According to r2SCAN+U, cobalt ludwigite (Co3O2(BO3)) has a principal EFG component Vzz at the B site of 2.59 ×10²¹ V/m², a η of the EFG at B of 0.09, a B quadrupolar coupling constant CQ (absolute value) of 2.55 MHz and a highest pure quadrupole resonance frequency of boron of 1.28 MHz. At the r²SCAN level, Al1 Ga2 Ge2 Rh1 Sc3 in Amm2 shows a principal EFG component Vzz at the Al site of -3.04 ×10²¹ V/m², a η of the EFG at Al of 0.36, an Al quadrupolar coupling constant CQ (absolute value) of 10.8 MHz, a highest pure quadrupole resonance frequency of aluminum of 3.16 MHz, a principal EFG component Vzz at the Ge site of -7.49 ×10²¹ V/m² and a η of the EFG at Ge of 0.45. At the r2SCAN+rVV10 level, C8H10Cu2F4N4O2 in P21/c shows a principal EFG component Vzz at the Cu site of -18.8 ×10²¹ V/m², a η of the EFG at Cu of 0.08, a Cu quadrupolar coupling constant CQ (absolute value) of 100 MHz, a highest pure quadrupole resonance frequency of copper of 50.1 MHz, a principal EFG component Vzz at the O site of -10.5 ×10²¹ V/m² and a η of the EFG at O of 0.70. According to r²SCAN, Au1 Mg2 Rh1 in P4/mmm has a principal EFG component Vzz at the Mg site of 0.39 ×10²¹ V/m², a η of the EFG at Mg of 0.00, a Mg quadrupolar coupling constant CQ (absolute value) of 1.90 MHz, a highest pure quadrupole resonance frequency of magnesium of 0.569 MHz, a principal EFG component Vzz at the Rh site of 1.46 ×10²¹ V/m² and a η of the EFG at Rh of 0.00. According to r²SCAN, Ca1 Pd1 Rh1 Sn2 in P4/nmm has a principal EFG component Vzz at the Ca site of 0.22 ×10²¹ V/m², a η of the EFG at Ca of 0.00, a Ca quadrupolar coupling constant CQ (absolute value) of 0.222 MHz, a highest pure quadrupole resonance frequency of calcium of 0.048 MHz, a principal EFG component Vzz at the Rh site of 1.59 ×10²¹ V/m² and a η of the EFG at Rh of 0.00. According to r²SCAN, La1 Mg9 Zn3 in C2/m has a principal EFG component Vzz at the La site of -2.47 ×10²¹ V/m², a η of the EFG at La of 0.05, a La quadrupolar coupling constant CQ (absolute value) of 12.3 MHz and a highest pure quadrupole resonance frequency of lanthanum of 2.64 MHz. According to r²SCAN, Cs1 F6 Mg1 Pd1 in Imma has a principal EFG component Vzz at the Cs site of -3.98 ×10²¹ V/m², a η of the EFG at Cs of 0.19, a Cs quadrupolar coupling constant CQ (absolute value) of 0.330 MHz, a highest pure quadrupole resonance frequency of cesium of 0.071 MHz, a principal EFG component Vzz at the Mg site of -2.18 ×10²¹ V/m² and a η of the EFG at Mg of 0.09. According to r²SCAN, SrYAg10 in Pmmm has a principal EFG component Vzz at the Sr site of 4.70 ×10²¹ V/m², a η of the EFG at Sr of 0.09, a Sr quadrupolar coupling constant CQ (absolute value) of 34.7 MHz, a highest pure quadrupole resonance frequency of strontium of 5.78 MHz, a principal EFG component Vzz at the Y site of 6.42 ×10²¹ V/m² and a η of the EFG at Y of 0.22. At the r²SCAN level, Eu1 Zn5 in P6/mmm shows a principal EFG component Vzz at the Eu site of -0.80 ×10²¹ V/m², a η of the EFG at Eu of 0.39, a Eu quadrupolar coupling constant CQ (absolute value) of 17.6 MHz and a highest pure quadrupole resonance frequency of europium of 5.13 MHz. According to r²SCAN, Co1 Mn2 N4 Ru1 in P1 has a principal EFG component Vzz at the Co site of -1.37 ×10²¹ V/m², a η of the EFG at Co of 0.47, a Co quadrupolar coupling constant CQ (absolute value) of 13.9 MHz, a highest pure quadrupole resonance frequency of cobalt of 2.92 MHz, a principal EFG component Vzz at the Ru site of 4.92 ×10²¹ V/m² and a η of the EFG at Ru of 0.87. According to r²SCAN, Ga1 Mg2 Rh1 in P63/mmc has a principal EFG component Vzz at the Mg site of -0.64 ×10²¹ V/m², a η of the EFG at Mg of 0.00, a Mg quadrupolar coupling constant CQ (absolute value) of 3.08 MHz, a highest pure quadrupole resonance frequency of magnesium of 0.925 MHz, a principal EFG component Vzz at the Rh site of -2.73 ×10²¹ V/m² and a η of the EFG at Rh of 0.00. According to r²SCAN, Gd2(SO4)3 in R-3c has a principal EFG component Vzz at the Gd site of 2.80 ×10²¹ V/m², a η of the EFG at Gd of 0.00, a Gd quadrupolar coupling constant CQ (absolute value) of 86.1 MHz, a highest pure quadrupole resonance frequency of gadolinium of 43.0 MHz, a principal EFG component Vzz at the S site of 0.51 ×10²¹ V/m² and a η of the EFG at S of 0.10.